## P63/mmc BN(0001) on Fm-3m HfN(100)
r²SCAN+rVV10 results
remark: an idealized interface; this method failed its lab check
inverse interface capacitance with frozen ions: -2.5 m²/F
added equivalent oxide thickness with frozen ions: -0.8 Å